1. Zr2NH2 [P-3m1]: DFT (r2SCAN) hyperbolic spectral bandwidth Δ(ħω) 0.00 eV, mean interband ε″ (800–2500 nm) 28
2. BaNi12B6 [R-3m]: DFT (r2SCAN) hyperbolic spectral bandwidth Δ(ħω) 0.00 eV, mean interband ε″ (800–2500 nm) 42